## Pt2CuAl (space group P3m1)
PET-OMat-S (machine-learned potential) results
frequency of the lowest Γ-point optical mode (negative values denote imaginary frequencies): 49.44 cm⁻¹

## K2SrC2O6 (space group R-3m)
MACE-MPA-0 (machine-learned potential) results
frequency of the lowest Γ-point optical mode (negative values denote imaginary frequencies): 63.93 cm⁻¹

## SrMgSi (space group P-6m2)
DFT-PBEsol results
frequency of the lowest Γ-point optical mode (negative values denote imaginary frequencies): 95.23 cm⁻¹

## NaSbF6 (space group Fm-3m)
DFT-PBEsol results
frequency of the lowest Γ-point optical mode (negative values denote imaginary frequencies): -35.58 cm⁻¹

## Mo2RuCu (space group P4mm)
PET-OMAD-S (machine-learned potential) results
frequency of the lowest Γ-point optical mode (negative values denote imaginary frequencies): 106.0 cm⁻¹

## NbMoRhAl (space group P4mm)
DFT-PBEsol results
frequency of the lowest Γ-point optical mode (negative values denote imaginary frequencies): 67.17 cm⁻¹

## rock-salt NaCl (space group Fm-3m), -0.8% uniaxial strain along [110]
DFT-PBEsol results
frequency of the lowest Γ-point optical mode (negative values denote imaginary frequencies): 170.5 cm⁻¹

## Mo2SbP (space group P-6m2)
PET-MAD-S 1.6 (machine-learned potential) results
frequency of the lowest Γ-point optical mode (negative values denote imaginary frequencies): 163.9 cm⁻¹

## BaSnTi2O6 (space group P4/mmm)
DFT-PBE results
frequency of the lowest Γ-point optical mode (negative values denote imaginary frequencies): -195.4 cm⁻¹

## ordered In0.5Ga0.5Te, two-dimensional crystal
MACE-MPA-0+D3(BJ) (machine-learned potential) results
frequency of the lowest Γ-point optical mode (negative values denote imaginary frequencies): 39.14 cm⁻¹

## ε-CoSi, +1.5% biaxial strain in the (111) plane, other dimensions held
GFN1-xTB (tight binding) results
frequency of the lowest Γ-point optical mode (negative values denote imaginary frequencies): 154.0 cm⁻¹

## γ-TiCu (space group P4/nmm), at 1.5 GPa
PET-MAD-S 1.6 (machine-learned potential) results
frequency of the lowest Γ-point optical mode (negative values denote imaginary frequencies): 179.3 cm⁻¹

## WZrTi2N2 (space group Amm2)
DFT-PBEsol results
frequency of the lowest Γ-point optical mode (negative values denote imaginary frequencies): -53.81 cm⁻¹

## CaCN2 (space group R-3m)
DFT-PBEsol results
frequency of the lowest Γ-point optical mode (negative values denote imaginary frequencies): 249.6 cm⁻¹
average κ_L at room temperature: 16.39 W/(m K)
phonon thermal conductivity perpendicular to the c-axis at room temperature: 15.61 W/(m K)
lattice contribution to the c-axis thermal conductivity at room temperature: 17.93 W/(m K)
average lattice thermal conductivity of the isotopically pure crystal at room temperature: 16.60 W/(m K)

## L11 PtCu (space group R-3m), +4.5% uniaxial strain along [0001]
SevenNet-0 (machine-learned potential) results
frequency of the lowest Γ-point optical mode (negative values denote imaginary frequencies): 76.85 cm⁻¹

## Ti3AuC (space group Pm-3m), on the lattice of Ti3TlC
DFT-PBEsol results
frequency of the lowest Γ-point optical mode (negative values denote imaginary frequencies): 110.7 cm⁻¹

## ZB GaAs, +2.4% uniaxial strain along [110]
GFN1-xTB (tight binding) results
frequency of the lowest Γ-point optical mode (negative values denote imaginary frequencies): 202.6 cm⁻¹

## AsTe2I (space group Pmma)
PET-MAD-S 1.6 (machine-learned potential) results
frequency of the lowest Γ-point optical mode (negative values denote imaginary frequencies): -27.67 cm⁻¹

## Na2LuAgI6 (space group Fm-3m)
DFT-PBEsol results
frequency of the lowest Γ-point optical mode (negative values denote imaginary frequencies): -71.78 cm⁻¹

## AuCuAl (space group F-43m)
DFT-PBEsol results
frequency of the lowest Γ-point optical mode (negative values denote imaginary frequencies): 160.2 cm⁻¹

## AuCuAl2 (space group P3m1)
DFT-PBEsol results
frequency of the lowest Γ-point optical mode (negative values denote imaginary frequencies): 72.72 cm⁻¹

## TlBiTe2 (space group R-3m)
DFT-PBEsol results
frequency of the lowest Γ-point optical mode (negative values denote imaginary frequencies): 49.17 cm⁻¹
average κ_L at room temperature: 1.327 W/(m K)
phonon thermal conductivity perpendicular to the c-axis at room temperature: 1.349 W/(m K)
lattice contribution to the c-axis thermal conductivity at room temperature: 1.284 W/(m K)
average lattice thermal conductivity of the isotopically pure crystal at room temperature: 1.329 W/(m K)

## NaSrAs (space group P-62m)
DFT-PBEsol results
frequency of the lowest Γ-point optical mode (negative values denote imaginary frequencies): 88.21 cm⁻¹
average κ_L at room temperature: 2.376 W/(m K)
phonon thermal conductivity perpendicular to the c-axis at room temperature: 2.163 W/(m K)
lattice contribution to the c-axis thermal conductivity at room temperature: 2.802 W/(m K)
average lattice thermal conductivity of the isotopically pure crystal at room temperature: 2.380 W/(m K)

## ordered Zr0.5Ti0.5N (space group P4/mmm), -2.4% biaxial strain in the (001) plane
PET-OMAD-S (machine-learned potential) results
frequency of the lowest Γ-point optical mode (negative values denote imaginary frequencies): 207.8 cm⁻¹

## MgSiN2 (space group R3m), +1.5% biaxial strain in the (0001) plane
DFT-PBE results
frequency of the lowest Γ-point optical mode (negative values denote imaginary frequencies): 208.7 cm⁻¹

## InCu3O2 (space group R-3m), +1.2% biaxial strain in the (0001) plane
PW91 results
frequency of the lowest Γ-point optical mode (negative values denote imaginary frequencies): 68.43 cm⁻¹

## ReP2 (space group P63/mmc)
DFT-r2SCAN results
frequency of the lowest Γ-point optical mode (negative values denote imaginary frequencies): 77.64 cm⁻¹

## GaAl2P2N (space group Cm)
PET-OMat-S (machine-learned potential) results
frequency of the lowest Γ-point optical mode (negative values denote imaginary frequencies): 125.2 cm⁻¹
average κ_L at room temperature: 29.27 W/(m K)
average lattice thermal conductivity of the isotopically pure crystal at room temperature: 29.92 W/(m K)

## Ta2NbCN2 (space group Amm2)
PET-OMat-S (machine-learned potential) results
frequency of the lowest Γ-point optical mode (negative values denote imaginary frequencies): 161.8 cm⁻¹

## InAl2N3 (space group I-4m2)
DFT-PBEsol results
frequency of the lowest Γ-point optical mode (negative values denote imaginary frequencies): 156.2 cm⁻¹
average κ_L at room temperature: 91.40 W/(m K)
phonon thermal conductivity perpendicular to the c-axis at room temperature: 111.8 W/(m K)
average lattice thermal conductivity of the isotopically pure crystal at room temperature: 92.00 W/(m K)

## α-YC2, -3% uniaxial strain along [001]
DFT-r2SCAN results
frequency of the lowest Γ-point optical mode (negative values denote imaginary frequencies): 314.8 cm⁻¹

## 2H-SnS2 (space group P-3m1), +0.5% biaxial strain in the (0001) plane
DFT (LDA) results
frequency of the lowest Γ-point optical mode (negative values denote imaginary frequencies): 202.5 cm⁻¹